Crystal	Space group	Theory	ΔH<sub>f</sub> [eV/atom]
tetragonal In<sub>3</sub>PtAu<sub>2</sub>	P4/mmm, no. 123	r2SCAN meta-GGA	-0.22
monoclinic ZnVO<sub>3</sub>F	P2<sub>1</sub>/m, no. 11	r2SCAN meta-GGA	-2.38